First-principles data

formula; space group; functional; remark; result
YP(100) on TiGa₃(001); -; r2SCAN+rVV10; -; "work of separation 1.63 J/m²; shortest distance across 2.46 Å; contact potential -0.188 eV"
Cd₂Ga₂Gd₃MgPd; Amm2; DFT (r2SCAN); -; "quadrupole coupling size (Ga) 24.0 MHz; highest NQR line (Ga) 12.3 MHz"
a-Hf₀.₉Sr₀.₁O₁.₉/4H-SiC insulator-semiconductor interface; -; r2SCAN with hybrid band edges; "a learned potential made the glass; this method failed a lab check: barrier for electrons"; electron barrier 0.834 eV
half-Heusler RuSbZr; -; DFT (r2SCAN); -; "nearest neighbours (Ru–Sb) 2.73 Å; nearest neighbours (Zr–Ru) 2.73 Å"
Cd₃Se₂Sn₃Te₄; C2/m; DFT (r2SCAN); -; lowest optical phonon at the zone centre (negative if imaginary) -41.50 cm⁻¹
GaPt₉Zr₂; P4/mmm; DFT (r2SCAN); -; "electrons per atom (filled shells, Zr 4d) 2.9; band centre from the Fermi level (filled shells, Zr 4d) -3.87 eV; electrons per atom (filled shells, Pt 5d) 9.0; band centre from the Fermi level (filled shells, Pt 5d) -3.62 eV; electrons per atom (filled shells, Ga 4s) 1.3; band centre from the Fermi level (filled shells, Ga 4s) -6.95 eV"
HfMo₂Nb; Fm3̄m; DFT (r2SCAN); -; states at Fermi level with spin-orbit coupling 1.14 per eV per atom
V₅Si₃ contact on Si(110), with Ga segregated at the interface; -; r2SCAN with HSE06 band edges; this method failed its lab check; "electron barrier 0.62 eV; hole barrier 0.50 eV"